Simulation summary

RPBE predicts that chalcopyrite ZnSiP2 (I-42d) has an aggregate shear modulus of 52.3 GPa, an aggregate Young's modulus of 128 GPa, an effective isotropic Poisson ratio of 0.226, an elastic stiffness constant C11 of 128 GPa, an elastic stiffness constant C12 of 50.2 GPa and an elastic stiffness constant C13 of 55.5 GPa.

HSE06+SOC predicts that hole transport in orthorhombic Sc₂SrO₄ (No. 63) has a thermopower S with 1e+18 carriers/cm³ at 600 K of 812 uV/K, a thermopower S with 1e+19 carriers/cm³ at 600 K of 614 uV/K, a thermopower S with 1e+20 carriers/cm³ at 600 K of 416 uV/K and a thermopower S with 1e+21 carriers/cm³ at 600 K of 223 uV/K.